DFT results

r2SCAN run on Ni2CuAuN (P4/mmm) finished: Drude plasma frequency = 3.62 eV, square root of the mean-square Fermi velocity = 3.28 ×10⁵ m/s, ρ_0 × λ = 14.0 ×10⁻¹⁶ Ω m², smallest intraband plasma frequency = 2.48 eV, largest intraband plasma frequency = 4.07 eV, ρ × λ (best axis) = 11.5 ×10⁻¹⁶ Ω m²
r2SCAN run on ScCu5Ga7 (Imm2) finished: Drude plasma frequency = 4.93 eV, square root of the mean-square Fermi velocity = 7.28 ×10⁵ m/s, ρ_0 × λ = 15.8 ×10⁻¹⁶ Ω m², smallest intraband plasma frequency = 4.74 eV, largest intraband plasma frequency = 5.12 eV, ρ × λ (best axis) = 14.7 ×10⁻¹⁶ Ω m²
r2SCAN run on Ca2Fe6P5 (I4/mmm) finished: Drude plasma frequency = 1.65 eV, square root of the mean-square Fermi velocity = 2.23 ×10⁵ m/s, ρ_0 × λ = 43.9 ×10⁻¹⁶ Ω m², smallest intraband plasma frequency = 1.46 eV, largest intraband plasma frequency = 1.99 eV, ρ × λ (best axis) = 37.9 ×10⁻¹⁶ Ω m²
r2SCAN run on Ca3AuO (Pm-3m) finished: Drude plasma frequency = 3.80 eV, square root of the mean-square Fermi velocity = 5.73 ×10⁵ m/s, ρ_0 × λ = 21.3 ×10⁻¹⁶ Ω m²